DFT results

- FrCaAsO4 in P21/m, #11: DFT-r2SCAN field gradient Vzz (Fr) -20.9 ×10²¹ V/m², field gradient's asymmetry (Fr) 0.89, field gradient Vzz (Ca) -1.70 ×10²¹ V/m², field gradient's asymmetry (Ca) 0.48, quadrupole coupling size (Ca) 1.67 MHz, highest NQR line (Ca) 0.350 MHz
- SiO2 in P21/c, #14: DFT-r2SCAN mean electron effective mass 0.57 m_e; vs measured: SiO2 (amorphous): electron mass = 0.5 m_e (film, tunnelling effective mass, thermally grown thin oxide, Fowler-Nordheim tunnelling)
- TcSe3O4 in Pm, #6: DFT-r2SCAN r2SCAN gap without the coupling 0.14 eV
- Cu3AgZn2Si2Te8 in C2, #5: DFT-r2SCAN median energy of the optical transitions 3.747 eV
- sodium iron fluoride (NaFe2F6) in P42nm, #102: r²SCAN+U formation energy -2.71 eV/atom
- francium nickel gallium fluoride (FrNiGaF6) in Imma, #74: r²SCAN+U shifted to the HSE06 gap onset of direct absorption at 1 per μm 6.35 eV, calculated onset above band gap 0.54 eV, onset of direct absorption at 10 per μm 8.19 eV, direct absorption at 589 nm 0.00 per μm, efficiency of an ideal solar cell 0.5 μm thick by direct absorption 0.0 %
- titanium aluminum carbide (Ti6Al2C) in P-3m1, #164: DFT-r2SCAN formation energy -0.48 eV/atom
- intermetallic PdInGa2 in Cmcm, #63: DFT-r2SCAN states at the Fermi level per eV per atom of its element (Pd 4d) 0.13, states at the Fermi level per eV per atom of its element (In 5s) 0.080, states at the Fermi level per eV per atom of its element (In 5p) 0.14, states at the Fermi level per eV per atom of its element (Ga 4s) 0.061, states at the Fermi level per eV per atom of its element (Ga 4p) 0.25